Simulation summary

HgZnS2 (space group P3m1) was studied in SevenNet-l3i5+D3(BJ) (machine-learned potential), where its volume of the unit cell equals 452.3 Å³ and its number of formula units Z equals 5. Within r2SCAN meta-GGA, CuGa5Se8 (space group P-42m) is found to have a volume of the unit cell of 334.6 Å³, a number of formula units Z of 1 and a volume per atom of 23.90 Å³. Within DFT (PBEsol), Y3Sc2InN6 (space group P3m1) is found to have a volume of the unit cell (12 atoms) of 155.3 Å³ and a volume per atom of 12.95 Å³. Within r2SCAN meta-GGA, Ni2Pt2SnSi (space group P4mm) is found to have a unit cell volume of 86.10 Å³, a number of formula units Z of 1 and a volume per atom of 14.35 Å³. Within GFN1-xTB (tight binding), SnGe4 (space group Imma) is found to have a volume of the unit cell of 515.1 Å³ and a number of formula units Z of 4. Within PET-OMat-S (machine-learned potential), Pb2Cd2Sn4Te3S5 (space group Cm) is found to have a unit cell volume of 922.9 Å³ and a number of formula units Z of 2. Ge2P2Se5 (space group P-3m1) was studied in HSE06+D3, where its conventional cell volume (9 atoms) equals 181.4 Å³. Within MACE-MPA-0 (machine-learned potential), NbNiAl2 (space group Fm-3m) is found to have a unit cell volume (Z = 4) of 225.3 Å³. Within PET-OMAD-S (machine-learned potential), CsHgBrI2 (space group P21/m) is found to have a conventional cell volume of 441.4 Å³ and a number of atoms in the cell of 10. Ag2Ga2TeSe3 (space group P1) was studied in DFT (PBEsol), where its unit cell volume equals 403.9 Å³ and its number of formula units Z equals 2. Within r2SCAN+SOC, Au3Si (space group P63/mmc) is found to have a volume of the unit cell (Z = 2) of 138.1 Å³. barium hydride nitride (Ba2NH) (space group R3m) was studied in HSE06 hybrid DFT, where its unit cell volume (hexagonal axes) equals 282.7 Å³ and its number of formula units Z equals 3. 3C-carborundum was studied in r2SCAN+D3(BJ), where its volume of the unit cell (Z = 4) equals 81.87 Å³ and its volume per atom equals 10.23 Å³. defect chalcopyrite CdAl2Te4 was studied in r2SCAN+rVV10, where its cell volume equals 451.8 Å³, its number of atoms in the cell equals 14 and its volume per atom equals 32.27 Å³. OsBi4Br2 (space group I4/m) was studied in DFT (PBE), where its volume of the conventional unit cell (28 atoms) equals 1030 Å³. Within r2SCAN meta-GGA, BaMg2Si2O7 (space group C2/c) is found to have a unit cell volume of 1264 Å³, a number of formula units Z of 8 and a volume per atom of 13.17 Å³.